First-principles data

Calculations on defect chalcopyrite HgAl<sub>2</sub>Te<sub>4</sub> with PBE yield a volume of the conventional unit cell (14 atoms) of 471.5 Å³.
Calculations on quartz-type GeO<sub>2</sub> with LDA yield a volume of the conventional unit cell of 116.5 Å³, a number of formula units Z of 3 and a volume per atom of 12.94 Å³.
With LDA, we obtain for SiSn in P3m1 a volume of the conventional unit cell of 159.2 Å³ and a number of formula units Z of 3.
Calculations on arsenolite (As4O6) in Fd-3m with r²SCAN yield a volume of the conventional unit cell of 1412 Å³, a number of atoms in the cell of 80 and a volume per atom of 17.65 Å³.
With r²SCAN, we obtain for Ca<sub>4</sub>TiO<sub>5</sub> in C2/m a volume of the conventional unit cell (80 atoms) of 1110 Å³.
Calculations on Pt<sub>2</sub>Cu<sub>5</sub>B in Pbam with r²SCAN yield a volume of the conventional unit cell (16 atoms) of 191.2 Å³ and a volume per atom of 11.95 Å³.
Calculations on L1₁-ordered PtCu with optPBE-vdW yield a volume of the conventional unit cell (hexagonal axes, 6 atoms) of 85.35 Å³.
Calculations on NaNpO4 in C2/m with r²SCAN yield a volume of the conventional unit cell (12 atoms) of 172.7 Å³.
Calculations on MgPt<sub>5</sub>Ge in P4/mmm with r²SCAN yield a volume of the conventional unit cell (Z = 1) of 110.9 Å³.
Calculations on Ta2WSi2 in P4/mbm with PET-OMAD-S (machine-learned potential) yield a volume of the conventional unit cell (Z = 2) of 149.9 Å³.
With HSE06, we obtain for CaH<sub>2</sub> in Fm-3m a volume of the conventional unit cell of 159.7 Å³, a number of atoms in the cell of 12 and a volume per atom of 13.31 Å³.
Calculations on HfSi<sub>2</sub>N<sub>4</sub> in P2<sub>1</sub>/m with PBEsol yield a volume of the conventional unit cell (14 atoms) of 171.4 Å³.
With SevenNet-0 (machine-learned potential), we obtain for InGa2SbAs2 in P3m1 a volume of the conventional unit cell of 166.6 Å³, a number of atoms in the cell of 6 and a volume per atom of 27.76 Å³.
Calculations on ZnGeO3 in Amm2 with MACE-MPA-0+D3(BJ) (machine-learned potential) yield a volume of the conventional unit cell of 145.5 Å³, a number of atoms in the cell of 10 and a volume per atom of 14.55 Å³.
Calculations on bct Sn in I4/mmm with PBEsol yield a volume of the conventional unit cell of 52.53 Å³ and a number of atoms in the cell of 2.
Calculations on ScC<sub>2</sub> in C2/c with r²SCAN yield a volume of the conventional unit cell (12 atoms) of 139.5 Å³ and a volume per atom of 11.63 Å³.